{"formula": "Ni24Ru3OsZn4 intermetallic", "sg": "P4/mmm", "xc": "DFT (r2SCAN)", "mean atomic volume [A^3/atom]": 11.3}
{"formula": "TlPb2NpBr8 (thallium lead neptunium bromide)", "sg": "P2/m", "xc": "r²SCAN+rVV10", "electron effective mass along b [m_e]": 12, "me* at 2° from the (100) plane normal [m_e]": 28, "effective electron mass at 2° to the c direction [m_e]": 34}
{"formula": "Ba4Ir2O9 (barium iridium oxide)", "sg": "P-3m1", "case": "(01-12) surface plane, top layer half a plane of O, then Ir, 2 O and BaO", "xc": "DFT (r2SCAN)", "isotropic surface stress f (tensile positive) [N/m]": -0.5}
{"formula": "Y3As2Te", "sg": "P-3m1", "xc": "r²SCAN+rVV10", "Y 4d PDOS at EF (states/eV/Y atom)": 0.38, "As 4s PDOS at EF (states/eV/As atom)": 0.001, "As 4p PDOS at EF (states/eV/As atom)": 0.044, "Te 5s PDOS at EF (states/eV/Te atom)": 0.003, "Te 5p PDOS at EF (states/eV/Te atom)": 0.051}
{"formula": "Mg2ZnSeS2", "sg": "Cmc21", "case": "calculated at 600 K", "xc": "DFT (r2SCAN)", "phonon thermal conductivity along the a axis [W m⁻¹ K⁻¹]": 4.8, "κ_lat (b axis) [W m⁻¹ K⁻¹]": 5.0, "lattice thermal conductivity along [001] [W m⁻¹ K⁻¹]": 6.0}
{"formula": "PdAs2O6", "sg": "P-31m", "xc": "DFT (r2SCAN)", "ratio of bulk modulus to shear modulus": 1.94, "longitudinal sound velocity [km/s]": 6.76, "transverse sound velocity [km/s]": 3.74, "average sound speed v_avg [km/s]": 4.17, "θ_Debye [K]": 565, "glass limit of κ_lat [W m⁻¹ K⁻¹]": 1.6}
{"formula": "C3H7Br2NO2Pb", "sg": "P21/c", "xc": "r²SCAN+SOC", "spin splitting of the valence band [meV]": 0.00, "spin-splitting coefficient αVB [eV Å]": 0.00, "CB spin splitting [meV]": 0.00, "conduction-band spin-splitting coefficient α [eV Å]": 0.00}
{"formula": "Cu2At3", "sg": "Imm2", "xc": "r²SCAN+rVV10", "Im ε_inter at ħω = 0.5 eV": 19, "Im ε_inter at ħω = 0.75 eV": 6.8, "Im ε_inter at ħω = 1 eV": 1.9, "Im ε_inter at ħω = 1.25 eV": 0.92, "Im ε_inter at ħω = 1.5 eV": 0.70, "Im ε_inter at ħω = 2 eV": 0.91}